First-principles data

According to DFT (PBEsol), Ni substituting for Rh in YRhAl4Ge2 (R-3m) (1 in 4) has a density of states within about 0.4 eV of the Fermi level of 0.269 states/eV per atom.

According to r2SCAN+rVV10, C<sub>4</sub>H<sub>16</sub>CoN<sub>11</sub>O<sub>3</sub> (#15) has an electrons per atom (filled shells, N 2p) of 3.4, a band centre from the valence band top (filled shells, N 2p) of -5.71 eV, an electrons per atom (filled shells, H 1s) of 0.6 and a band centre from the valence band top (filled shells, H 1s) of -6.49 eV.

According to DFT (r2SCAN), Sn<sub>Si</sub> (6-fold site) in ZrNi<sub>6</sub>Si<sub>4</sub> (#187) (1/12 substitution) has a density of states within about 0.4 eV of the Fermi level of 0.484 states/eV per atom.

At the r2SCAN with HSE06 band edges level, v<sub>H</sub> in BaZn<sub>3</sub>V<sub>2</sub>O<sub>8</sub>(OH)<sub>2</sub> (#166) (remark: further charges may be stable; By its imaginary polar vibration the perfect crystal would distort at 0 K, and these numbers are for the undistorted form) shows a zero phonon line (electron capture at charge 0) of 3.47 eV, a relaxation energy (electron capture at charge 0) of 0.61 eV, a mean phonon energy (electron capture at charge 0) of 74 meV, a lower bound on the Huang Rhys factor (electron capture at charge 0) of 8.3, a classical barrier to nonradiative capture (electron capture at charge 0) of 3.33 eV and an emission peak if radiative (electron capture at charge 0) of 2.86 eV.

At the hybrid DFT (HSE06) level, Rb<sub>16</sub>Th<sub>8</sub>Se<sub>25</sub> (#1) shows a calculated least direct gap of 3.33 eV and a calculated band gap with spin-orbit coupling of 3.19 eV.

According to DFT (r2SCAN), W2CrMn5B2 (P4/mbm) has a field gradient Vzz (B) of -0.56 ×10²¹ V/m², a field gradient's asymmetry (B) of 0.44, a quadrupole coupling size (B) of 0.550 MHz and a highest NQR line (B) of 0.283 MHz.

According to r2SCAN, averaged at 300 K, over all directions, thortveitite-type In2Ge2O7 (C2/m) has a mean hole mass of 3.24 mₑ.

According to DFT (r2SCAN), tribarium tungstate (#2) has a mean longitudinal polar phonon of 58 meV.

According to DFT (r2SCAN), ScOsB2 (Pnma) has a states at the Fermi level of 0.32 per eV per atom.

According to DFT (r2SCAN), Y<sub>3</sub>Ru<sub>2</sub>Sn (#123) has a plasma frequency of 4.76 eV, a rms Fermi velocity of 6.98 ×10⁵ m/s, a resistivity times mean free path of 15.8 ×10⁻¹⁶ Ω m², a lowest plasma frequency of 4.33 eV, a highest plasma frequency of 4.96 eV and a resistivity times mean free path along best axis of 14.8 ×10⁻¹⁶ Ω m².

At the DFT (r2SCAN) level, Pd<sub>2</sub>CuAu<sub>3</sub>In<sub>3</sub> (#189) shows a shear modulus of 16.2 GPa, a Young's modulus of 46.7 GPa, a Poisson ratio of 0.44, a density of 12.8 g/cm³, a hydrostatic bulk modulus of 122 GPa and a universal anisotropy index of 0.67.

At the DFT (r2SCAN) level, SrZrPd<sub>2</sub> (#123) ((001) plane strained biaxially by -1%) shows a lowest optical phonon at the zone centre (negative if imaginary) of 64.36 cm⁻¹.

According to DFT (r2SCAN), cesium selenite (#164) has a gap slope with pressure of -3.8 meV/GPa, a calculated gap slope with log volume of 0.08 eV, a calculated least direct gap slope with log volume of -0.95 eV and a hydrostatic bulk modulus of 22.1 GPa.

At the DFT (PBEsol) level, the (100) facet of La<sub>3</sub>Ni (#62) (slab thickness = 10.5 Å) shows a work function of 3.0 eV.

According to DFT (r2SCAN), K<sub>2</sub>B<sub>12</sub>F<sub>12</sub>·4H<sub>2</sub>O (#2) has an electron density of states mass of 0.79 m_e, an effective density of conduction states at 300 K of 1.8e+19 per cm³, a distance to the next conduction band of 0.47 eV, a hole density of states mass of 25 m_e, an effective density of valence states at 300 K of 3.1e+21 per cm³ and a distance to the next valence band of 0.01 eV.

At the r2SCAN+rVV10 level, Cu<sub>2</sub>Zn<sub>3</sub>S<sub>4</sub> (#5) shows a calculated band gap of 0.7 eV.

According to r2SCAN + spin-orbit coupling, C<sub>8</sub>H<sub>14</sub>CdCl<sub>2</sub>N<sub>6</sub>O<sub>2</sub> (#2) has a valence spin splitting of 0.00 meV, a valence spin splitting coefficient α of 0.00 eV Å, a conduction spin splitting of 0.00 meV and a conduction spin splitting coefficient α of 0.00 eV Å.

According to DFT (PBEsol), Zn<sub>2</sub>VO<sub>4</sub> (#12) has a density of states within about 0.2 eV of the Fermi level of 0.454 states/eV per atom, a spin polarisation near the Fermi level of 100 %, a shear modulus (Hill average) of 36.47 GPa, a Young's modulus (Hill average) of 97.17 GPa, a largest spin moment on one atom of 0.869 μB and a Poisson's ratio (Hill average) of 0.332.

At the hybrid DFT (HSE06) level, Na<sub>3</sub>Sr<sub>2</sub>EuBiP<sub>2</sub> (#38) shows a calculated least direct gap of 1.03 eV.

According to DD-RSH-CAM, O<sub>i</sub> in Hf<sub>2</sub>ON<sub>2</sub> (#139) (remark: further charges may be stable) has a transition level above valence band (0/-2) of 2.56 eV and a transition level below conduction band (0/-2) of 1.30 eV.

At the DFT (r2SCAN) level, CaAu<sub>4</sub>Sn<sub>12</sub> (#204) shows an elastic constant (C11) of 101 GPa, an elastic constant (C12) of 52.1 GPa and an elastic constant (C44) of 16.4 GPa.

At the DFT (r2SCAN) level, the (21-30) facet of U<sub>3</sub>TiGe<sub>5</sub> (#193) shows a surface energy of 1.4 J/m2.

At the r2SCAN+rVV10 level, BiIrSe<sub>3</sub> (#62) shows a calculated band gap of 0.6 eV.

At the r2SCAN+rVV10 level, BeTe(110) (F-43m)/Cu<sub>3</sub>TaS<sub>4</sub>(110) (P-43m) shows a work of separation of 0.750 J/m², a shortest distance across of 2.16 Å and an interface dipole of 0.548 eV.

At the DFT (r2SCAN) level, the (11-20) surface of Cr2AlC (R3m) (8.4 Å film) (remark: doubtful) shows a surface energy of 2.1 J/m2.

At the r2SCAN+U level, Sr<sub>3</sub>Fe<sub>2</sub>TiO<sub>9</sub> (#164) shows a magnetisation of 0.54 T and a spin polarisation at Fermi level of 59 %.

At the DFT (r2SCAN) level, orthorhombic indium molybdate shows an electron mass (along c) of 6.7 m_e, an electron mass (along a) of 8.8 m_e and an electron mass (along b) of 11 m_e.

At the DFT (r2SCAN) level, ZrRhAu (#107) shows an absorption of a small sphere in water (400 to 700 nm) of 7.2 μm²/μm³ and an absorption of a small sphere in water (700 to 1350 nm) of 7.2 μm²/μm³.

According to r2SCAN+rVV10, K3Ac2NpS6 (C2/m) has an electrons per atom (filled shells, Np 5f) of 4.2, a band centre from the valence band top (filled shells, Np 5f) of -0.24 eV, an electrons per atom (filled shells, S 3p) of 4.8 and a band centre from the valence band top (filled shells, S 3p) of -2.57 eV.

At the DFT (r2SCAN) level, YRhBC (#129) shows an electrons per atom (filled shells, Y 4d) of 1.8, an electrons per atom (filled shells, Rh 4d) of 8.2, a band centre from the Fermi level (filled shells, Rh 4d) of -2.60 eV, an electrons per atom (filled shells, B 2p) of 2.4, an electrons per atom (filled shells, C 2p) of 3.3 and a band centre from the Fermi level (filled shells, C 2p) of -2.32 eV.

According to r2SCAN+U+rVV10, nickel dioxide (#186) has a distance to the next valence band of 0.00 eV.

At the r2SCAN+rVV10 level, ordered K<sub>0.5</sub>Li<sub>0.5</sub>SbCl<sub>4</sub> (#2) shows a band centre from the valence band top (filled shells, Cl 3p) of -1.97 eV.